Simulation summary

formula; space group; method; L* value; CIELAB red-green coordinate a*; CIELAB b* (+ yellow, − blue); chroma C*
YSc2Zn3; P4/mmm; r2SCAN meta-GGA; 75; 0.00; 3; 3
InLaSr₂; P4mm, No. 99; r2SCAN meta-GGA; 79; 0.00; 6; 6
CaMg4Pd; Pmma; r2SCAN meta-GGA; 89; -3; 0.00; 3
RhRu₅V₂; I4/mmm, No. 139; r2SCAN meta-GGA; 87; -1; -2; 2
ZnMgLa₂; P4/mmm, No. 123; r2SCAN meta-GGA; 82; 2; -2; 3
IrRuCo₂; I4̄m2, No. 119; r2SCAN meta-GGA; 85; 0.00; -4; 4
Ga₃RhLa₂; Fmmm, No. 69; r2SCAN meta-GGA; 72; 4; -4; 5
BiCaSrF₂; I4mm, No. 107; r2SCAN meta-GGA; 83; -14; 62; 63
CuVSb; P4/nmm, No. 129; r2SCAN meta-GGA; 75; 1; -2; 2
Pt₅Pd₄Rh; P4/mmm, No. 123; r2SCAN meta-GGA; 89; 0.00; 4; 4
LaCaBa₂; P4mm, No. 99; r2SCAN meta-GGA; 80; -3; 5; 6
AlNi₂Sc₆; Immm, No. 71; r2SCAN meta-GGA; 78; 1; 3; 4
AlMgSi; Pnma, No. 62; r2SCAN meta-GGA; 79; 2; -9; 9
Ca3LaAu2; Pmc21; r2SCAN meta-GGA; 83; 0.00; 3; 3
MnFe2Ru; F-43m; r2SCAN meta-GGA; 84; 0.00; 4; 4
Ru₂CaSiAs; I4mm, No. 107; r2SCAN meta-GGA; 74; -3; 11; 11
CaLaRh5As2; P4/mmm; r2SCAN meta-GGA; 80; 0.00; 9; 9
Pt₄Pd₅Si₄; I4/m, No. 87; r2SCAN meta-GGA; 79; -1; 6; 6
Ba2RhAgGa; P4/nmm; r2SCAN meta-GGA; 72; -3; 9; 9
In₂ScF₆; P1̄, No. 2; r2SCAN meta-GGA; 67; -6; 15; 16
Y3Os; Pnma; r2SCAN meta-GGA; 77; 1; -1; 1
AlMg; P4/mmm, No. 123; r2SCAN meta-GGA; 94; -1; -1; 1
PdS₂; Pnnm, No. 58; r2SCAN meta-GGA; 63; 9; -3; 10
gamma′-PdFe₃N; -; r2SCAN meta-GGA; 74; 0.00; -3; 3